[r2SCAN] CuAu3Ag2In4Sn2 (No. 25): unit cell volume = 268.9 Å³, number of atoms in the cell = 12, volume per atom = 22.41 Å³
[PBEsol] VPdNi4 (No. 216): unit cell volume (24 atoms) = 275.3 Å³
[r2SCAN] Cu2Al5 (No. 12): unit cell volume (Z = 2) = 203.4 Å³
[PBEsol] Ta4GaC3 (P63/mmc): unit cell volume (Z = 2) = 200.0 Å³
[HSE06] Ca2LuWO6 (No. 12): unit cell volume (20 atoms) = 257.0 Å³
[PBEsol] ZrCoNiIn (No. 216): unit cell volume (Z = 4) = 239.9 Å³
[PBEsol] Mg2SbN3 (No. 15): unit cell volume (24 atoms) = 305.1 Å³, volume per atom = 12.71 Å³
[r2SCAN] ZrIr4Zn2Ga (No. 123): unit cell volume = 116.8 Å³, number of formula units Z = 1, volume per atom = 14.60 Å³